Computed values

With PET-OMAD-S (machine-learned potential), we obtain for CoPtSi<sub>4</sub> (cobalt platinum silicide) [P4/mmm, tetragonal] an orientation-averaged linear thermal expansion coefficient α<sub>L</sub>(300 K) of 9.548 ×10⁻⁶ K⁻¹, a Grüneisen coefficient at a temperature of 300 K of 1.861, a heat capacity at room temperature under constant pressure of 130.74 J/(mol K) and a standard entropy at 298.15 K of 136.92 J/(mol K).

With DFT (r2SCAN), we obtain for CaMg<sub>5</sub>N<sub>2</sub>Bi<sub>2</sub> [I4/mmm, tetragonal] an orientation-averaged linear thermal expansion coefficient α<sub>L</sub>(300 K) of 14.14 ×10⁻⁶ K⁻¹, a Grüneisen coefficient at a temperature of 300 K of 1.600, a heat capacity at room temperature under constant pressure of 225.3 J/(mol K) and a standard entropy at 298.15 K of 275.0 J/(mol K).

Calculations on Ag3VTe4 [P-43m] with DFT (r2SCAN) yield an orientation-averaged linear thermal expansion coefficient α<sub>L</sub>(300 K) of 13.12 ×10⁻⁶ K⁻¹, a Grüneisen coefficient at a temperature of 300 K of 0.651, a heat capacity at room temperature under constant pressure of 193.92 J/(mol K) and a standard entropy at 298.15 K of 356.24 J/(mol K).

With DFT (PBEsol), we obtain for ScAl<sub>3</sub>B<sub>8</sub> (scandium aluminum boride) [P6/mmm, hexagonal] an orientation-averaged linear thermal expansion coefficient α<sub>L</sub>(300 K) of 8.688 ×10⁻⁶ K⁻¹, a Grüneisen coefficient at a temperature of 300 K of 1.663, a heat capacity at room temperature under constant pressure of 193.1 J/(mol K) and a standard entropy at 298.15 K of 141.7 J/(mol K).

As measured, Ru (P63/mmc) has a linear thermal expansion coefficient of 6.4 10⁻⁶/K (hcp), a heat capacity of 24.1 J/(mol K) (hcp, at 0 or 20 C, source inconsistent) and a standard entropy of 28.53 J/(mol K) (hcp, 298 K). With PET-OMAD-S (machine-learned potential), we obtain for Ru an orientation-averaged linear thermal expansion coefficient α<sub>L</sub>(300 K) of 5.629 ×10⁻⁶ K⁻¹, a Grüneisen coefficient at a temperature of 300 K of 1.919, a heat capacity at room temperature under constant pressure of 23.17 J/(mol K) and a standard entropy at 298.15 K of 26.81 J/(mol K).

When InSe (phase not stated) is measured, the linear thermal expansion coefficient is 16 10⁻⁶/K (in the basal plane, 300 K) and the heat capacity is 50.3 J/(mol K) (298.15 K). When InSe (rhombohedral, R3m) is measured, the standard entropy is 81.6 J/(mol K) (298 K). With DFT (PBEsol), we obtain for InSe (indium selenide) [Pnnm, orthorhombic] (remark: doubtful: it relaxed to a cell whose proportions differ from the given one's by over 8%) an orientation-averaged linear thermal expansion coefficient α<sub>L</sub>(300 K) of 3.627 ×10⁻⁶ K⁻¹, a Grüneisen coefficient at a temperature of 300 K of 0.177, a heat capacity at room temperature under constant pressure of 48.30 J/(mol K) and a standard entropy at 298.15 K of 85.44 J/(mol K).

Calculations on VIr3 [Pm-3m] with PET-OMAD-S (machine-learned potential) yield an orientation-averaged linear thermal expansion coefficient α<sub>L</sub>(300 K) of 7.135 ×10⁻⁶ K⁻¹, a Grüneisen coefficient at a temperature of 300 K of 2.405, a heat capacity at room temperature under constant pressure of 96.04 J/(mol K) and a standard entropy at 298.15 K of 131.32 J/(mol K).

With PET-OMAD-S (machine-learned potential), we obtain for antiperovskite La<sub>3</sub>InN an orientation-averaged linear thermal expansion coefficient α<sub>L</sub>(300 K) of 8.113 ×10⁻⁶ K⁻¹, a Grüneisen coefficient at a temperature of 300 K of 1.067, a heat capacity at room temperature under constant pressure of 121.55 J/(mol K) and a standard entropy at 298.15 K of 237.75 J/(mol K).